Q: What does HSE06 with spin–orbit coupling give for InYSeS in P-6m2?
A: The intrinsic Seebeck coefficient at 600 K with DOS scattering is 903 μV K⁻¹ and the intrinsic Seebeck coefficient at 900 K with DOS scattering is 643 μV K⁻¹.

Q: What does r2SCAN with spin–orbit coupling give for CdDy2Ge2 in P4/mbm (remark: The undoped crystal's own electrons and holes change the coefficient by 10 μV/K or more up to 10²¹ per cm³ at 300 K, up to 10²¹ at 600 K and up to 10²¹ at 900 K, and the second set's often at heavier doping and lower temperature too. Those values hang on the overlap, and on giving electrons and holes the same relaxation time. r2SCAN can close a real gap. In the DFT code and without spin-orbit coupling, HSE06 gives these bands no gap)?
A: The intrinsic Seebeck coefficient at 300 K with DOS scattering is 0 μV K⁻¹, the intrinsic Seebeck coefficient at 600 K with DOS scattering is 0 μV K⁻¹ and the intrinsic Seebeck coefficient at 900 K with DOS scattering is 2 μV K⁻¹.

Q: What does HSE06 with spin–orbit coupling give for CuBi5S8 in C2?
A: The intrinsic Seebeck coefficient at 300 K with DOS scattering is -545 μV K⁻¹, the intrinsic Seebeck coefficient at 600 K with DOS scattering is -302 μV K⁻¹ and the intrinsic Seebeck coefficient at 900 K with DOS scattering is -221 μV K⁻¹.

Task: estimate the HSE06 with spin–orbit coupling result for SrTe2 in I4/mcm.
Answer: intrinsic Seebeck coefficient at 600 K with DOS scattering 649 μV K⁻¹ and intrinsic Seebeck coefficient at 900 K with DOS scattering 444 μV K⁻¹

Task: estimate the HSE06 with spin–orbit coupling result for LaLiGe2 in Pnma.
Answer: intrinsic Seebeck coefficient at 300 K with DOS scattering 5 μV K⁻¹, intrinsic Seebeck coefficient at 600 K with DOS scattering -3 μV K⁻¹ and intrinsic Seebeck coefficient at 900 K with DOS scattering -8 μV K⁻¹

Q: What does r2SCAN with spin–orbit coupling give for SnAu2BaS4 in I222 (remark: The undoped crystal's own electrons and holes change the coefficient by 10 μV/K or more up to 10¹⁸ per cm³ at 900 K, and the second set's often at heavier doping and lower temperature too. Those values hang on the gap, and on giving electrons and holes the same relaxation time. r2SCAN usually makes a gap too narrow. HSE06 gives these bands a gap of 1.46 eV)?
A: The intrinsic Seebeck coefficient at 600 K with DOS scattering is -428 μV K⁻¹ and the intrinsic Seebeck coefficient at 900 K with DOS scattering is -228 μV K⁻¹.

Q: What does HSE06 with spin–orbit coupling give for alpha-lanthanum sulfide?
A: The intrinsic Seebeck coefficient at 900 K with DOS scattering is -931 μV K⁻¹.

Task: estimate the r2SCAN with spin–orbit coupling result for PbSe2O6 in P2_1/c.
Answer: intrinsic Seebeck coefficient at 900 K with DOS scattering -1017 μV K⁻¹